| Crystal | Space group | System | Method | Remark | Result |
|---|---|---|---|---|---|
| ScZrCoIr | F-43m | - | DFT (r2SCAN) | - | saturation magnetisation μ_0M_s 0.18 T; degree of spin polarisation at the Fermi energy 73 % |
| amorphous Sb0.4S0.6 | - | - | r2SCAN+rVV10 | a learned potential made the glass | site-averaged S Born charge -2.14 e; site-averaged Sb Born charge 3.21 e |
| ordered TiGe0.5Si1.5 | C2221 | isolated As impurity | DFT (r2SCAN) | it replaces Ge | heat of solution ΔH_sol at the solubility limit 0.23 eV; solute misfit volume -0.4 Å³ per solute atom |
| beta-MoGe2 | I4/mmm | +1.6% uniaxial strain along [110] | rSCAN | - | density of states N(E) averaged over approximately EF ± 0.2 eV 0.152 states/eV per atom; ⟨vF⟩ 4.075 10⁵ m/s |
| La6As2P3Se | C2/m | - | r2SCAN+rVV10 | - | real part ε1 of the complex permittivity for 633 nm light 8.7; imaginary part of the relative permittivity at 633 nm 7.0 |
| Y6Co4NiPd | I4/mmm | -2.4% uniaxial strain parallel to [100] | DFT (PBEsol) | - | magnetic moment per atom 0.1 Bohr magnetons per atom |
| Zr3NbGa2C2 | P3m1 | - | PET-OMat-S (machine-learned potential) | - | wavenumber of the lowest-lying optical phonon at the Brillouin zone centre (negative if imaginary) 67.65 1/cm |
| PaBO4 | I41/amd | - | DFT (r2SCAN) | - | calculated minimum direct energy gap 3.06 eV |
| Ho(CO3)(OH) | P212121 | - | DFT (r2SCAN) | - | VB1–VB2 splitting 0.00 eV |
| Ba2Co(SeO3)2Cl2 | Pnnm | - | r2SCAN+U | - | Bader partial charge averaged over Ba sites 1.66 e; Bader partial charge averaged over Co sites 1.41 e; Bader partial charge averaged over Se sites 2.02 e; Bader partial charge averaged over Cl sites -0.77 e; Bader partial charge averaged over O sites -1.21 e |
| TlVF2 | R-3m | - | r2SCAN+U+rVV10 | - | ε2^inter(0.5 eV) 0.26; ε2^inter(0.75 eV) 1.4; ε2^inter(1 eV) 3.9; ε2^inter(1.25 eV) 4.0; ε2^inter(1.5 eV) 3.9; ε2^inter(2 eV) 3.1 |
| Hf2ZrNbN4 | Pmm2 | - | DFT (r2SCAN) | - | density of states N(E) averaged over approximately EF ± 0.4 eV 0.318 states/eV per atom |
| AtI3 | Cmc21 | - | r2SCAN+D3(BJ) | - | calculated band gap Eg 1.1 eV |
| Sr4RhTaO8 | Cmmm | - | DFT (r2SCAN) | - | Fröhlich coupling constant α for electrons 2.05; electron polaron binding energy 121 meV; Frohlich coupling strength for holes 4.03; binding energy E_pol of a hole polaron 244 meV; ⟨ħω_LO⟩ 56 meV |
| Tl3AsS4 | Pnma | - | r2SCAN+rVV10 | - | density-of-states mass of conduction electrons 3.1 m_0; Nc at 300 K 1.4e+20 cm^-3; energy separation to the next conduction band 0.00 eV; effective mass of holes 0.89 m_0; DOS effective mass m*_DOS (holes) 1.8 m_0; Nv at 300 K 6e+19 cm^-3 |
| YPt2Al2 | I4/mmm | - | Meep, on r2SCAN | - | wire-grid extinction ratio (ER) at λ = 365 nm 20.6 dB; wire-grid polarizer transmittance at 365 nm 65 % |
| RbC2O2 | P-1 | As-on-C substitution, 1 of 12 replaced | SOGGA11 | - | M_tot per cell 1 Bohr magnetons; maximum site-projected spin moment 0.140 Bohr magnetons |
| Sr2YCu2MnO7 | Ima2 | - | r2SCAN+U | - | K0 127 GPa |
| γ-TeO2 | P212121 | interstitial H | derived from HSE06, and from the study of a defect (r2SCAN, against HSE06's band edges) | - | H⁺ formation energy at the hydrogen donor level 1.53 eV |
| CoIr3Ga4 | I4/mmm | - | DFT (r2SCAN) | - | d(log moment)/d(log volume) 1.37; modulus of hydrostatic compression 219 GPa |
| amorphous B2O3/Al2O3-doped SiO2 (17.4 mol% B2O3 and 6.8 mol% Al2O3) | - | - | r2SCAN+rVV10 | a learned potential made the glass; the cells have voids | Cahill minimum lattice thermal conductivity at 300 K 1.0 W m⁻¹ K⁻¹; Cahill–Pohl κ_min in the high-temperature limit 1.2 W m⁻¹ K⁻¹; vL 5.60 km/s; transverse sound velocity 3.38 km/s |
| Mg3Ag13 | P4mm | - | DFT (r2SCAN) | metallic, and in good metals electrons carry most of the heat | B/G 2.85; speed of longitudinal sound waves 3.92 km/s; speed of sound (transverse waves) 1.92 km/s; Debye sound velocity vD 2.15 km/s; θ_Debye 247 K; theoretical minimum κL 0.64 W m⁻¹ K⁻¹ |
| Sc2Co4Ga3 | C2/m | - | DFT (r2SCAN) | - | average atomic basin volume of scandium from Bader analysis 10.0 Å^3; average atomic basin volume of cobalt from Bader analysis 14.7 Å^3; average atomic basin volume of gallium from Bader analysis 15.4 Å^3 |
| ordered RuSe0.5S1.5 | P21 | - | DFT (r2SCAN) | - | atomic volume 16 Å³/atom |
| BaSr2Pt | Cmcm | - | r2SCAN+rVV10 | - | resistivity–mean free path product along the worst axis 51.1 ×10⁻¹⁶ Ω m² |
| Ba2Fe3F10 | P21/c | - | r2SCAN+U | - | shortest Fe–F bond length 1.97 Å; shortest Ba–F bond length 2.62 Å |
| MnPt2Co3 | C2/m | - | hybrid DFT (HSE06) | doubtful: the cell isn't fully relaxed | density of states N(E) averaged over approximately EF ± 0.2 eV 0.339 states/eV per atom; spin polarization P close to the Fermi level -43.19 %; maximum site-projected spin moment 4.182 Bohr magnetons |
| Cu2CdSnSSe3 | Cm | +3% uniaxial strain along [010] | DFT (r2SCAN) | - | atomic volume 24 Å³/atom |
| CeAc4N5 | I4 | - | DFT (r2SCAN) | - | average atomic basin volume of cerium from Bader analysis 19.6 Å^3; average atomic basin volume of actinium from Bader analysis 23.6 Å^3; average atomic basin volume of nitrogen from Bader analysis 18.0 Å^3 |
| Hf2ZrRu9C3 | P-3m1 | - | DFT (r2SCAN) | - | density of states N(E) averaged over approximately EF ± 0.4 eV 0.302 states/eV per atom; enthalpy of mixing ΔH_mix from the Pm-3m end members HfRu3C and ZrRu3C 0.492 meV/atom |
| Rh2Pd3Pt2 | C2/m | - | DFT (r2SCAN) | - | atomic volume 15 Å³/atom |
| ThRu4Sb12 | Im-3 | - | DFT (r2SCAN) | - | shortest Ru–Sb bond length 2.62 Å; shortest Th–Sb bond length 3.48 Å |